Formula & Symmetry & System & Functional & Seebeck coefficient with 10²⁰ electrons per cm³ at 300 K, with scattering in proportion to the density of states [μV/K] & Seebeck coefficient with 10²⁰ holes per cm³ at 300 K, with scattering in proportion to the density of states [μV/K] \\
\hline
Sr$_{2}$ZnN$_{2}$ & I4/mmm & temperature: 300, doping: 20 & scattering in proportion to the density of states in r2SCAN with spin-orbit coupling & -38 & 159 \\
Li2TbGa & Fm-3m & temperature: 300, doping: 20 & scattering in proportion to the density of states in PBEsol with spin-orbit coupling & -29 & -27 \\